DFT results

Crystal & Symmetry & lab value & Functional & Bulk elastic modulus [GPa] \\
\hline
4H-AlN & - & AlN (wurtzite, P63mc): bulk modulus 211 GPa & DFT-r2SCAN & 211 \\
SbO2H5Cl6 & C2/c, monoclinic & - & r2SCAN+rVV10 & 13 \\